First-principles data

With r²SCAN+U+rVV10, we obtain for tetragonal MnCu₂Br₄ [I-42m] a mean electron mass of 0.27 electron masses. Calculations on triclinic Na₄Sn₄C₆O₁₂F₆ [P-1] with r2SCAN meta-GGA yield a mean electron mass of 5.10 electron masses.